DFT results

We ran r²SCAN+SOC on PtIrCu2Al2 [Fmm2] and found that its unit cell volume is 344.1 Å³ and its number of formula units Z is 4. When β-brass (CuZn) is calculated with r2SCAN meta-GGA, the unit cell volume (Z = 1) is 25.11 Å³ and the volume per atom is 12.55 Å³. When MgZnAsBr [R3m] is calculated with DFT (PBEsol), the unit cell volume (hexagonal axes, 12 atoms) is 325.4 Å³ and the volume per atom is 27.12 Å³. We ran MACE-MPA-0 (machine-learned potential) on L12 Fe₃Pt and found that its unit cell volume is 52.34 Å³ and its number of formula units Z is 1. When KIBr₂ [Pa-3] is calculated with r2SCAN meta-GGA, the unit cell volume (16 atoms) is 610.4 Å³ and the volume per atom is 38.15 Å³. We ran HSE06 hybrid DFT on CdSc₃N [Pm-3m] and found that its unit cell volume (Z = 1) is 88.34 Å³ and its volume per atom is 17.67 Å³. When NpCo2Si2 [I4/mmm] is calculated with rMS-RPBEl (remark: not the ground state), the unit cell volume is 141.8 Å³ and the number of formula units Z is 2. We ran DFT (PBEsol) on TaTiNbMo₃ [Cm] and found that its unit cell volume (Z = 2) is 192.7 Å³. We ran DFT (PBEsol) on Cd4Mg2SeS5 [P3m1] and found that its unit cell volume is 294.4 Å³ and its number of formula units Z is 1. We ran optB88-vdW on NaPd₂H [Fd-3m] and found that its unit cell volume (Z = 8) is 522.4 Å³. When CsBaSbBr₆ [P312] is calculated with r2SCAN meta-GGA, the unit cell volume is 418.8 Å³, the number of formula units Z is 1 and the volume per atom is 46.53 Å³. We ran DFT-LDA on rock-salt InAs [Fm-3m] and found that its unit cell volume is 177.4 Å³ and its number of atoms in the cell is 8. We ran PET-OMAD-S (machine-learned potential) on Li₂PdGa [F-43m] and found that its unit cell volume is 217.3 Å³ and its number of formula units Z is 4. We ran PET-OMat-S (machine-learned potential) on K₂PdTe₂ [Immm] and found that its unit cell volume is 334.7 Å³ and its number of formula units Z is 2. We ran DFT (PBEsol) on PtB [P6₃/mmc] and found that its unit cell volume (Z = 2) is 43.36 Å³ and its volume per atom is 10.84 Å³. When Mn₆Ga₅ [C2/m] is calculated with r2SCAN meta-GGA, the unit cell volume is 651.2 Å³ and the number of formula units Z is 4.